Calculations on enargite Cu3AsS4 with HSE06 yield an ion-clamped dielectric constant of 8.80, a RI of 2.97, a birefringence of 0.060, a reflectance in the transparent region below the gap of 0.246 and an optical polarizability of 25.0 Å³ per formula unit. As measured, it has a refractive index of 3.089 (enargite, middle principal value).

Calculations on rhombohedral MgMn2SnO6 in R3 with r²SCAN+U and HSE06 yield an ion-clamped dielectric constant of 5.94, an ionic part of the relative permittivity of 8.31, a RI of 2.44, a birefringence of 0.110, a reflectance in the transparent region below the gap of 0.175 and an optical polarizability of 16.1 Å³ per formula unit.

Calculations on cubic KI in Pm-3m with r²SCAN and r²SCAN+rVV10 yield an ion-clamped dielectric constant of 3.13, an ionic part of the relative permittivity of 4.40, a RI of 1.77, a birefringence of 0.000, a reflectance in the transparent region below the gap of 0.077 and an optical polarizability of 7.55 Å³ per formula unit. In experiments on KI (NaCl structure, Fm-3m), the electronic permittivity is 2.69 (square of refractive index). In experiments on KI (cubic, Fm-3m), the refractive index is 1.667 (at 589 nm).

Calculations on Na4CoAuO5 in Cmcm with HSE06 yield an ion-clamped dielectric constant of 3.45, a RI of 1.86, a birefringence of 0.236, a reflectance in the transparent region below the gap of 0.090 and an optical polarizability of 15.3 Å³ per formula unit.

Calculations on orthorhombic BiCuZrS4 in Imma with HSE06 yield an ion-clamped dielectric constant of 9.38, a RI of 3.06, a birefringence of 0.095, a reflectance in the transparent region below the gap of 0.258 and an optical polarizability of 27.5 Å³ per formula unit.

Calculations on cubic BaZrO3 with B3LYP yield an ion-clamped dielectric constant of 4.21, a frequency of the lowest Γ-point optical mode of 98 cm-1 and a wavenumber of the highest vibrational mode at the Brillouin zone center with TO–LO splitting of 677 cm-1. Measurements on BaZrO3 (Pm-3m) find an electronic permittivity of 4.

With HSE06, we obtain for NiCo2O6 in Cmce an ion-clamped dielectric constant of 8.31, a RI of 2.88, a birefringence of 1.510, a reflectance in the transparent region below the gap of 0.235 and an optical polarizability of 15.1 Å³ per formula unit.

Calculations on tetragonal CuAl3P2Se2 in P-4m2 with r²SCAN yield an ion-clamped dielectric constant of 7.16, an ionic part of the relative permittivity of 2.02, a RI of 2.68, a birefringence of 0.059, a reflectance in the transparent region below the gap of 0.208 and an optical polarizability of 27.1 Å³ per formula unit.

With r²SCAN+rVV10 and HSE06, we obtain for tetragonal AgMn2InSe4 in I-42m an ion-clamped dielectric constant of 6.07, an ionic part of the relative permittivity of 2.67, a RI of 2.46, a birefringence of 0.005, a reflectance in the transparent region below the gap of 0.179 and an optical polarizability of 31.2 Å³ per formula unit.

Calculations on tetragonal Mg2Cd3TeS4 in I-4m2 with HSE06 yield an ion-clamped dielectric constant of 4.99, a RI of 2.23, a birefringence of 0.039, a reflectance in the transparent region below the gap of 0.146 and an optical polarizability of 34.9 Å³ per formula unit.

Calculations on tetragonal MgGaAlO4 in P4122 with r²SCAN yield an ion-clamped dielectric constant of 3.24, an ionic part of the relative permittivity of 5.36, a RI of 1.80, a birefringence of 0.001, a reflectance in the transparent region below the gap of 0.082 and an optical polarizability of 6.88 Å³ per formula unit.

Calculations on L21 Ru2TiGe with HSE06 yield an ion-clamped dielectric constant of 22.5, a RI of 4.74, a birefringence of 0.000, a reflectance in the transparent region below the gap of 0.425 and an optical polarizability of 11.5 Å³ per formula unit.

Calculations on tetragonal ScGeNbO6 in P42nm with HSE06 yield an ion-clamped dielectric constant of 4.54, a RI of 2.13, a birefringence of 0.107, a reflectance in the transparent region below the gap of 0.130 and an optical polarizability of 12.8 Å³ per formula unit.

Calculations on huntite-type NdGa3(BO3)4 with HSE06 yield an ion-clamped dielectric constant of 3.25, a RI of 1.80, a birefringence of 0.080, a reflectance in the transparent region below the gap of 0.082 and an optical polarizability of 20.0 Å³ per formula unit.

Calculations on CaLa2B10O19 in C2 with r²SCAN yield an ion-clamped dielectric constant of 2.96, an ionic part of the relative permittivity of 5.50, a RI of 1.72, a birefringence of 0.058, a reflectance in the transparent region below the gap of 0.070 and an optical polarizability of 31.2 Å³ per formula unit.

Calculations on Gd3FeO6 in Cmc21 with r²SCAN+U and HSE06 yield an ion-clamped dielectric constant of 4.08, an ionic part of the relative permittivity of 10.8, a RI of 2.02, a birefringence of 0.047, a reflectance in the transparent region below the gap of 0.114 and an optical polarizability of 16.8 Å³ per formula unit.